DFT results

Task: estimate the PET-OMat-S (machine-learned potential) result for orthorhombic BaBr₂.
Answer: unit cell volume 430.5 Å³, number of atoms in the cell 12 and volume per atom 35.87 Å³

Task: estimate the r2SCAN meta-GGA result for Ca2Al3Ga5 (space group Pm).
Answer: cell volume 200.5 Å³, number of formula units Z 1 and volume per atom 20.05 Å³

Task: estimate the MACE-MPA-0 (machine-learned potential) result for Hf₂SiGeO₈ (space group Cmmm, orthorhombic).
Answer: unit cell volume (24 atoms) 256.1 Å³

Q: What does PET-MAD-S 1.6 (machine-learned potential) give for HgCdAgBSe₄ (space group I4̄, tetragonal)?
A: The volume of the conventional unit cell (Z = 2) is 383.3 Å³.

Task: estimate the MACE-MPA-0 (machine-learned potential) result for InVF₃ (space group Pm3̄m, cubic).
Answer: unit cell volume 79.14 Å³ and number of formula units Z 1

Task: estimate the r2SCAN meta-GGA result for CsCu4Se4 (space group I4/m).
Answer: cell volume (Z = 2) 404.1 Å³

Task: estimate the HSE06 hybrid DFT result for In3SbS2 (space group Fmmm).
Answer: unit cell volume 588.4 Å³ and number of formula units Z 4

Task: estimate the PET-OMat-S (machine-learned potential) result for Cu₄Au (space group I4/m, tetragonal).
Answer: unit cell volume (Z = 2) 131.0 Å³

Task: estimate the CHGNet 0.3.0 (machine-learned potential) result for IrLi (space group P6̄m2, hexagonal).
Answer: volume of the conventional unit cell 27.24 Å³, number of formula units Z 1 and volume per atom 13.62 Å³

Q: What does r2SCAN meta-GGA give for CdSn₄Te₅ (space group P6̄m2, hexagonal)?
A: The unit cell volume is 780.0 Å³ and the number of atoms in the cell is 20.

Q: What does PET-OMAD-S (machine-learned potential) give for CuLuS₂ (space group P3m1, trigonal)?
A: The unit cell volume (Z = 1) is 74.99 Å³ and the volume per atom is 18.75 Å³.

Q: What does GGA-PBEsol give for LaCsS₂ (space group P6₃/mmc, hexagonal)?
A: The unit cell volume (8 atoms) is 251.2 Å³ and the volume per atom is 31.41 Å³.

Task: estimate the r2SCAN meta-GGA result for NdZr3Ta2 (space group Pmm2).
Answer: unit-cell volume 1809 Å³, number of formula units Z 13 and volume per atom 23.19 Å³

Q: What does r2SCAN+U give for WTl₂Cl₂F₄ (space group C2/m, monoclinic)?
A: The unit cell volume is 380.5 Å³, the number of formula units Z is 2 and the volume per atom is 21.14 Å³.

Task: estimate the r2SCANh result for CrInMnCs₂AsF₆ (space group P2₁, monoclinic).
Answer: conventional cell volume 438.7 Å³ and number of atoms in the cell 24

Task: estimate the r2SCAN meta-GGA result for KAsO3 (space group Pbcn).
Answer: volume of the unit cell 641.2 Å³, number of atoms in the cell 40 and volume per atom 16.03 Å³